First-principles data

We ran r²SCAN+rVV10 on Sn2Ge2Sb5 (space group P-3m1) and found that its cell volume V is 766.5 Å³, its number of atoms in the cell is 27 and its volume per atom is 28.39 Å³.
We ran LDA on Sc2Se3 (space group Immm) and found that its unit cell volume is 227.2 Å³, its number of atoms in the cell is 10 and its volume per atom is 22.72 Å³.
When SiBr4 (space group I-42m) is calculated with PET-OMat-S+D3(BJ) (machine-learned potential), the unit-cell volume is 344.2 Å³ and the number of atoms in the cell is 10.
We ran r²SCAN on KPrTe2 (space group R-3m) and found that its conventional cell volume (hexagonal axes) is 459.6 Å³, its number of atoms in the cell is 12 and its volume per atom is 38.30 Å³.
We ran PBEsol, at 300 K with vibrations, on the crystal relaxed again in that on HfB2O5 (space group P21/c) and found that its unit-cell volume is 273.6 Å³ and its number of formula units Z is 4.
When Na3HF2 (space group P-3m1) is calculated with MS0, the volume of the unit cell (6 atoms) is 75.09 Å³.
When Ra2AgFeS4 (space group P21/m) is calculated with r²SCAN+rVV10, the conventional cell volume (Z = 2) is 420.3 Å³ and the volume per atom is 26.27 Å³.
When BaPbTiSnO6 (space group F-43m) is calculated with PBE, the volume of the unit cell is 540.0 Å³ and the number of atoms in the cell is 40.